Co4TaZn3 in I4/mmm, tetragonal was studied in r2SCAN, where its modulus of the cobalt nuclear quadrupole coupling e²Qq/h equals 8.03 MHz and its frequency of the uppermost Co NQR line equals 1.59 MHz.
Within r2SCAN, N2OSc3 in Immm, orthorhombic is found to have a modulus of the nitrogen nuclear quadrupole coupling e²Qq/h of 0.125 MHz and a frequency of the uppermost N NQR line of 0.119 MHz.
Within r2SCAN, Ca2CuGe4Ir3 in P-4m2, tetragonal is found to have a modulus of the copper nuclear quadrupole coupling e²Qq/h of 21.0 MHz and a frequency of the uppermost Cu NQR line of 10.5 MHz.
Within r2SCAN, BaO4RuSr in I4mm, tetragonal is found to have a modulus of the strontium nuclear quadrupole coupling e²Qq/h of 12.5 MHz, a frequency of the uppermost Sr NQR line of 2.08 MHz, a zz component of the Ru electric-field-gradient tensor in its principal axis system of -4.18 ×10²¹ V/m², a η_Q(Ru) of 0.00, a modulus of the ruthenium nuclear quadrupole coupling e²Qq/h of 46.5 MHz and a frequency of the uppermost Ru NQR line of 13.9 MHz.
BaAgGaGe2 in I-4m2 was studied in r2SCAN, where its modulus of the germanium nuclear quadrupole coupling e²Qq/h equals 43.8 MHz and its frequency of the uppermost Ge NQR line equals 7.29 MHz.
Hf2Nb2TaTi4 in P-1, triclinic was studied in r2SCAN, where its modulus of the tantalum nuclear quadrupole coupling e²Qq/h equals 872 MHz, its frequency of the uppermost Ta NQR line equals 167 MHz, its zz component of the Nb electric-field-gradient tensor in its principal axis system equals -5.20 ×10²¹ V/m², its η_Q(Nb) equals 0.61, its modulus of the niobium nuclear quadrupole coupling e²Qq/h equals 40.3 MHz and its frequency of the uppermost Nb NQR line equals 6.50 MHz.
Within r2SCAN, BiS2Zr in C2/c, monoclinic is found to have a modulus of the zirconium nuclear quadrupole coupling e²Qq/h of 18.1 MHz, a frequency of the uppermost Zr NQR line of 5.39 MHz, a zz component of the S electric-field-gradient tensor in its principal axis system of 5.36 ×10²¹ V/m², a η_Q(S) of 0.05, a modulus of the sulfur nuclear quadrupole coupling e²Qq/h of 8.99 MHz and a frequency of the uppermost S NQR line of 4.50 MHz.
Gd(OH)2Cl in Pnma was studied in r²SCAN+rVV10, where its modulus of the chlorine nuclear quadrupole coupling e²Qq/h equals 8.92 MHz and its frequency of the uppermost Cl NQR line equals 4.65 MHz.